DFT results

We ran r2SCAN+rVV10 on Na$_4$CaSb$_2$ (R$\bar{3}$m, rhombohedral) and found that its unit-cell volume (hexagonal axes, 21 atoms) is 589.5 Å³ and its volume per atom is 28.07 Å³.

When Na$_2$CuSb (Cmcm, orthorhombic) is calculated with HSE06, the unit-cell volume (16 atoms) is 398.1 Å³.

We ran HSE06+D3 on CsPbBr$_3$ (Pnma, orthorhombic) and found that its unit-cell volume is 723.4 Å³ and its number of atoms in the cell is 20.

When LiYSe$_2$ (P4/mmm, tetragonal) is calculated with PBEsol, the unit-cell volume (4 atoms) is 89.31 Å³.

When Mg$_2$AuAg (Fm$\bar{3}$m, cubic) is calculated with r2SCAN-L, the unit-cell volume (16 atoms) is 284.3 Å³ and the volume per atom is 17.77 Å³.

We ran r2SCAN on ZrWNb$_2$ (Fm$\bar{3}$m, cubic) and found that its unit-cell volume (16 atoms) is 291.4 Å³.

We ran r2SCAN on GaAlS$_2$ (C2/c, monoclinic) and found that its unit-cell volume is 1553 Å³ and its number of atoms in the cell is 64.

We ran r2SCAN on VW (Fd-3m) and found that its unit-cell volume (Z = 8) is 233.1 Å³.

When SrAg$_2$Sn$_2$ (I4/mmm, tetragonal) is calculated with r2SCAN, the unit-cell volume (10 atoms) is 256.7 Å³.

We ran r2SCAN+U+rVV10 on CsRb2FeCl5 (I4/mcm) and found that its unit-cell volume (Z = 4) is 1105 Å³.

When Mg$_2$Pt$_2$Ga (C2/m, monoclinic) is calculated with r2SCAN, the unit-cell volume is 173.2 Å³ and the number of atoms in the cell is 10.

When TlNpGeSe3 (P21/m) is calculated with r2SCAN+rVV10, the unit-cell volume is 349.3 Å³ and the number of formula units Z is 2.

We ran r2SCAN on Th$_2$Tl$_3$ (P4/m, tetragonal) and found that its unit-cell volume is 289.7 Å³ and its number of atoms in the cell is 10.

When MgNiGe (P4/nmm, tetragonal) is calculated with r2SCAN, the unit-cell volume is 93.30 Å³ and the number of formula units Z is 2.

When Ti$_3$Mo$_3$Co$_7$ (R3m, rhombohedral) is calculated with EAM (force field), the unit-cell volume (hexagonal axes, 39 atoms) is 534.1 Å³.

We ran PBEsol on BaNiSTe (Pmm2, orthorhombic) and found that its unit-cell volume (8 atoms) is 197.3 Å³.